DFT results

Task: estimate the r²SCAN result for K₄SeSO₆ (P3m1, No. 156) (remark: doubtful: the cell and its end members may not have kept one structure).
Answer: mixing enthalpy with respect to P-3m1 K₂SO₃ and P-3m1 K₂SeO₃ 1.279 meV atom⁻¹